[r²SCAN] rhombohedral SrCa2Pt9 (space group R-3m): Im ε_inter at ħω = 0.5 eV = 65, Im ε_inter at ħω = 0.75 eV = 57, Im ε_inter at ħω = 1 eV = 53, Im ε_inter at ħω = 1.25 eV = 42, Im ε_inter at ħω = 1.5 eV = 34, Im ε_inter at ħω = 2 eV = 24